Mg2InTaO6 (R3) was studied in DFT-r2SCAN, where its powder d$_{eff}$ equals 2.57 pm/V, its maximum second-order NLO coefficient d for co-polarized fundamental and SH waves equals 5.02 pm/V and its nonlinear optical Miller delta δ$_M$ equals 0.099 pm/V.

Within DFT-r2SCAN, BaLiB$_9$O$_{15}$ (R3c, rhombohedral) is found to have a powder d$_{eff}$ of 0.04 pm/V, a maximum second-order NLO coefficient d for co-polarized fundamental and SH waves of 0.05 pm/V and a nonlinear optical Miller delta δ$_M$ of 0.014 pm/V.

Li$_2$SO$_4$·H$_2$O (P2$_1$, monoclinic) was studied in DFT-r2SCAN, where its powder d$_{eff}$ equals 0.19 pm/V, its maximum second-order NLO coefficient d for co-polarized fundamental and SH waves equals 0.26 pm/V and its nonlinear optical Miller delta δ$_M$ equals 0.109 pm/V.

Within DFT-r2SCAN, PdB2O4 (I-42d) is found to have a powder d$_{eff}$ of 0.32 pm/V, a maximum second-order NLO coefficient d for co-polarized fundamental and SH waves of 0.44 pm/V and a nonlinear optical Miller delta δ$_M$ of 0.010 pm/V.